Q: What does r²SCAN+rVV10 give for CuF5Mg3Sb [P1, #1]?
A: The net magnetic moment is 0.00 μB per formula unit.